Calculated properties

LiCaBi (space group Pnma) | r²SCAN+rVV10 | total magnetic moment 0.00 μB per formula unit
WTc2Ge (space group Fm-3m) | r2SCAN | net moment per formula unit 0.00 μB